Computed values

With r2SCAN+rVV10, we obtain for R3m MoS2(0001) on C2/m AlNbO4(001) a work per unit area to separate the interface into two free surfaces of 0.40 J/m^2, a closest atomic contact across the interface of 3.09 angstrom and an interface dipole potential of -0.12 eV.

Calculations on the hexagonal ZnO(10-10)/orthorhombic Cu2CdGeS4(110) interface with r2SCAN+rVV10 yield a work per unit area to separate the interface into two free surfaces of 0.728 J/m^2, a closest atomic contact across the interface of 2.04 angstrom and an interface dipole potential of 0.292 eV.